Compound & Symmetry & System & Functional & Result \\
\hline
LiHoS2 & R-3m & temperature: 300, carriers: holes, doping: 19 & r²SCAN & hole mobility μ_h at 300 K along the second-highest-mobility axis (AMSET) 6 cm2/V·s; POP share of the total hole scattering rate at 300 K (pure crystal) 91 %; AMSET-calculated mobility at 300 K for a hole concentration of 10¹⁹ cm⁻³ 18 cm2/V·s; hole conductivity σ_p from AMSET (10¹⁹ holes/cm³, 300 K) 29 S/cm; p-type zT_max at 300 K for an assumed κ_lat 0.30; hole deformation potential 2.6 eV \\
wurtzite ZnS & P63mc & temperature: 300, bands: hse06, carriers: holes, doping: 19 & AMSET (r2SCAN's bands fitted to HSE06's, with spin-orbit coupling) & hole mobility μ_h at 300 K along the second-highest-mobility axis (AMSET) 25 cm2/V·s; POP share of the total hole scattering rate at 300 K (pure crystal) 91 %; inverse hole lifetime due to polar phonons in the impurity-free crystal at 300 K 63.7 per ps; hole conductivity σ_p from AMSET (10¹⁹ holes/cm³, 300 K) 32 S/cm; S (AMSET, p = 10¹⁹ cm⁻³, T = 300 K) 343 μV K⁻¹ \\
SmInSe2 & R-3m & temperature: 300, carriers: holes, doping: 19 & r²SCAN & hole mobility μ_h at 300 K along the second-highest-mobility axis (AMSET) 73 cm2/V·s; hole conductivity σ_p from AMSET (10¹⁹ holes/cm³, 300 K) 346 S/cm; hole deformation potential 4.3 eV \\